First-principles data

r2SCAN+rVV10 and r2SCAN predicts that AlBS3 (space group Cmc2_1) has a dimensionless Fröhlich coupling strength for electrons of 0.749, a polaronic binding energy of a conduction electron of 45 meV, an e⁻ polaron eff. mass of 0.56 m_0, a Fröhlich coupling constant α for holes of 1.25, a stabilisation energy of the hole polaron of 75 meV and an average ħω_LO of 59 meV. r2SCAN meta-GGA gives YCuOS (space group P4/nmm) a dimensionless Fröhlich coupling strength for electrons of 1.24, a polaronic binding energy of a conduction electron of 51 meV, an e⁻ polaron eff. mass of 0.47 m_0, a Fröhlich coupling constant α for holes of 2.31, a stabilisation energy of the hole polaron of 97 meV and a m* (hole polaron) of 1.9 m_0. r2SCAN meta-GGA predicts that Na2BeB2O5 (space group C2/c) has a dimensionless Fröhlich coupling strength for electrons of 2.58, a polaronic binding energy of a conduction electron of 193 meV, an e⁻ polaron eff. mass of 0.95 m_0 and an average ħω_LO of 71 meV. r2SCAN meta-GGA gives La2(CN2)3 (space group C2/m) a dimensionless Fröhlich coupling strength for electrons of 2.94, a polaronic binding energy of a conduction electron of 153 meV, an e⁻ polaron eff. mass of 1.8 m_0 and an average ħω_LO of 51 meV. r2SCAN meta-GGA predicts that Ca3Ga2N4 (space group C2/c) has a dimensionless Fröhlich coupling strength for electrons of 0.972, a polaronic binding energy of a conduction electron of 61 meV, an e⁻ polaron eff. mass of 0.33 m_0, a Fröhlich coupling constant α for holes of 1.64, a stabilisation energy of the hole polaron of 107 meV and a m* (hole polaron) of 1.1 m_0. r2SCAN meta-GGA predicts that PbGa2O4 (space group Ama2) has a dimensionless Fröhlich coupling strength for electrons of 4.66, a polaronic binding energy of a conduction electron of 185 meV and an average ħω_LO of 37 meV. r2SCAN meta-GGA predicts that ZnBeSe2 (space group Cm) has a dimensionless Fröhlich coupling strength for electrons of 0.419, a polaronic binding energy of a conduction electron of 18 meV, an e⁻ polaron eff. mass of 0.21 m_0, a Fröhlich coupling constant α for holes of 0.717, a stabilisation energy of the hole polaron of 30 meV and a m* (hole polaron) of 0.51 m_0. r2SCAN+rVV10 and r2SCAN predicts that SnP2O6F2 (space group P-3) has a dimensionless Fröhlich coupling strength for electrons of 2.59, a polaronic binding energy of a conduction electron of 181 meV, an e⁻ polaron eff. mass of 1.2 m_0, a Fröhlich coupling constant α for holes of 6.90 and an average ħω_LO of 67 meV.